Computed values

formula & space group & functional & unit-cell volume [Å³] & number of atoms in the cell \\
\hline
barium iron niobate & Fm-3m & r²SCAN & 534.7 & 40 \\